Calculated properties

- Hf$_{4}$Ni$_{4}$Si$_{5}$Ge$_{3}$ [Cm, monoclinic]: PET-OMat-S (machine-learned potential) volume of the conventional unit cell (32 atoms) 481.8 Å³, volume per atom 15.05 Å³
- Fe$_{3}$GaC [Pm$\bar{3}$m, cubic]: PBEsol volume of the conventional unit cell 52.10 Å³, number of formula units Z 1
- ZnTe (zinc telluride): PBE volume of the conventional unit cell (Z = 4) 236.2 Å³
- CsRu$_{2}$S$_{2}$ [I4/mmm, tetragonal]: r2SCAN volume of the conventional unit cell (Z = 2) 216.2 Å³, volume per atom 21.62 Å³
- SrMgCu$_{2}$Ga$_{2}$ [P$\bar{3}$m1, trigonal]: r2SCAN+SOC volume of the conventional unit cell 117.1 Å³, number of atoms in the cell 6
- BaZnRuO5 [P-1]: r2SCAN volume of the conventional unit cell 209.0 Å³, number of atoms in the cell 16
- ZnPo (zinc polonide) [Fm$\bar{3}$m, cubic]: PBEsol+SOC volume of the conventional unit cell 203.9 Å³, number of atoms in the cell 8
- LiNiCdIn [F$\bar{4}$3m, cubic]: r2SCAN volume of the conventional unit cell 252.3 Å³, number of formula units Z 4
- AuAlSe2 [C2/c]: rMS-RPBEl volume of the conventional unit cell (Z = 4) 362.1 Å³, volume per atom 22.63 Å³
- CaFe2O4-type BaHo$_{2}$O$_{4}$: r2SCAN volume of the conventional unit cell (Z = 4) 429.0 Å³, volume per atom 15.32 Å³
- Pd5Cu3 [P4/mmm]: HSEsol volume of the conventional unit cell (Z = 1) 107.1 Å³, volume per atom 13.38 Å³
- Zn$_{2}$GeN$_{2}$ [Pc, monoclinic]: r2SCAN volume of the conventional unit cell 265.2 Å³, number of formula units Z 4, volume per atom 13.26 Å³